DFT results

formula & symmetry & theory & result \\
\hline
D03 Fe3Si & - & r²SCAN & cell volume V 177.6 Å³; number of atoms in the cell 16 \\
Bi4SeS & P-3m1, No. 164 & r2SCAN+D3(BJ) & cell volume V 359.6 Å³; number of formula units Z 2; volume per atom 29.97 Å³ \\